First-principles data

We ran DFT-r2SCAN on CuNiCaP₂ [P4/nmm, tetragonal] and found that its r2SCAN square-wire resistivity ρ (w = 8 nm, T = 300 K) is 44.6 micro-ohm cm.
When Al₄MgCa [F-43m, cubic] is calculated with DFT-r2SCAN, the r2SCAN square-wire resistivity ρ (w = 8 nm, T = 300 K) is 25.3 micro-ohm cm.
We ran DFT-r2SCAN on HoPtGe [Pnma] and found that its r2SCAN square-wire resistivity ρ (w = 8 nm, T = 300 K) is 37.3 micro-ohm cm.
We ran DFT-r2SCAN on PtGe₂ [Pnnm, orthorhombic] and found that its r2SCAN square-wire resistivity ρ (w = 8 nm, T = 300 K) is 30.2 micro-ohm cm.
When In₂Ag₃Ba₂ [Cmcm, orthorhombic] is calculated with DFT-r2SCAN, the r2SCAN square-wire resistivity ρ (w = 8 nm, T = 300 K) is 62.2 micro-ohm cm.